{"compound": "Ga2B4N5P", "space_group": "P3m1, No. 156", "method": "rev-vdW-DF2", "ρ [g/cm3]": 3.400, "average nearest-neighbour interatomic distance [Å]": 1.740, "unit-cell edge length a [Å]": 2.570, "unit-cell edge length c [Å]": 24.22, "mean distance between the Ga site and its first-shell neighbors [Å]": 2.462}
{"compound": "intermetallic Mn2Pd3", "space_group": "I4/mmm, No. 139", "method": "r²SCAN", "ρ [g/cm3]": 9.65, "decomposition energy (negative if stable) [meV atom⁻¹]": 18, "cohesive energy [eV per atom]": 4.23, "electronic DOS g(EF) [per eV per atom]": 0.28}
{"compound": "molybdenum chromium phosphide MoCrP2", "space_group": "P-6m2, No. 187", "method": "r²SCAN", "ρ [g/cm3]": 6.18, "decomposition energy (negative if stable) [meV atom⁻¹]": 95, "cohesive energy [eV per atom]": 4.52, "electronic DOS g(EF) [per eV per atom]": 0.32}
{"compound": "La4PtSe3", "space_group": "Cmmm", "method": "r²SCAN+rVV10", "ρ [g/cm3]": 7.24, "decomposition energy (negative if stable) [meV atom⁻¹]": 22, "cohesive energy [eV per atom]": 5.86, "electronic DOS g(EF) [per eV per atom]": 0.59}
{"compound": "Ba3LaAlGeO8", "space_group": "Pc, No. 7", "method": "r²SCAN", "ρ [g/cm3]": 5.71, "decomposition energy (negative if stable) [meV atom⁻¹]": 21, "cohesive energy [eV per atom]": 5.92}
{"compound": "MgAuInSe2", "space_group": "P-3m1", "method": "r²SCAN+rVV10", "ρ [g/cm3]": 7.05, "decomposition energy (negative if stable) [meV atom⁻¹]": 76, "cohesive energy [eV per atom]": 3.52, "electronic DOS g(EF) [per eV per atom]": 0.08}
{"compound": "amorphous Ta50Nb32W18 oxide", "method": "r²SCAN+rVV10", "remark": "a learned potential made the glass", "mass density [g/cm3]": 5.855, "Young's modulus (Y) [GPa]": 72.608, "average cation CN": 5.506, "average nearest-neighbor bond length [Å]": 1.938, "energy of formation [eV per atom]": -2.794}
{"compound": "ordered ScSe0.5S0.5", "space_group": "R3m, No. 160", "method": "PBEsol", "ρ [g/cm3]": 4.55, "decomposition energy (negative if stable) [meV atom⁻¹]": 34, "electronic DOS g(EF) [per eV per atom]": 0.16}
{"compound": "spinel Fe2GeO4", "method": "r²SCAN+U", "ρ [g/cm3]": 5.50, "decomposition energy (negative if stable) [meV atom⁻¹]": -43, "observed": "density 5.51 g/cm³ (brunogeierite, calculated from X-ray cell)"}
{"compound": "amorphous Fe55Co22B13Mo10", "method": "r²SCAN", "remark": "a learned potential made the glass", "mass density [g/cm3]": 8.04}
{"compound": "Heusler Fe2TiAl", "method": "r²SCAN", "ρ [g/cm3]": 6.38, "decomposition energy (negative if stable) [meV atom⁻¹]": 43, "electronic DOS g(EF) [per eV per atom]": 0.78}
{"compound": "Sr7Zn2S8", "space_group": "R-3m", "system": "no spin", "method": "r²SCAN", "ρ [g/cm3]": 3.72, "cohesive energy [eV per atom]": 4.34}